According to PET-OMAD-S (machine-learned potential), HfWO$_{4}$ [P2$_{1}$, No. 4] has a unit cell volume of 129.0 Å³ and a number of formula units Z of 2.
At the r2SCAN+U level, LuCr$_{4}$Am$_{3}$O$_{12}$ [Pm, No. 6] shows a unit cell volume (Z = 1) of 225.6 Å³.
According to DFT-PBE, ScBS$_{3}$ [R-3c, No. 167] has a cell volume (hexagonal axes, Z = 6) of 583.9 Å³.
According to DFT-PBEsol, Mg$_{3}$WPt$_{12}$ [P4/mmm, No. 123] has a conventional cell volume (Z = 1) of 239.2 Å³ and a volume per atom of 14.95 Å³.